First-principles data

| formula | symmetry | theory | result |
|---|---|---|---|
| trigonal Pr2O2Se (praseodymium oxyselenide) | #164 | DFT-r2SCAN | me* in the ab plane 0.57 m₀; me*[001] 0.83 m₀ |
| triclinic TlPuGe2Br8 | #2 | r2SCAN+rVV10 | electron effective mass at 13° from the normal to the ac plane 16 m₀; me* (12° from [100]) 19 m₀ |
| triclinic Ce4MgTi3O12 | #2 | r2SCAN+U | electron effective mass at 23° from the normal to the ac plane 4.3 m₀; me* at 18° from [011] 5.5 m₀; me* (13° from [100]) 18 m₀ |
| monoclinic KTaOI4 | #5 | r2SCAN+rVV10 | me* at 8° from c 0.58 m₀; conduction-band effective mass 8° off the bc-plane normal 4.4 m₀; electron m* (∥ b) 4.7 m₀ |